Simulation summary

According to HSE, AsOPuZn (R-3m) has a calculated least direct gap of 0.91 eV.
According to r2SCAN shifted to the HSE06 gap, Bi2Ge2O7 (C2/m) has a refractive index at 589 nm (nearly perpendicular to the ab plane) of 2.06, a refractive index at 589 nm (along b) of 2.10 and a refractive index at 589 nm (at 3° from a) of 2.17.
According to r2SCAN+rVV10, an amorphous solid of 14.7% Na2O, 16.2% K2O, 18.4% BaO, 50.7% P2O5 by moles (remark: a learned potential made the glass; this method failed its lab check; its conductivities tend to be low) has a Allen-Feldman thermal conductivity at 300 K of 0.408 W/(m K) and a thermal diffusivity at 300 K of 0.216 mm²/s.
At the r²SCAN level, scheelite-type AsNdO<sub>4</sub> shows a hole mass (in the ab plane) of 4.5 m_e and a hole mass (along c) of 6.6 m_e.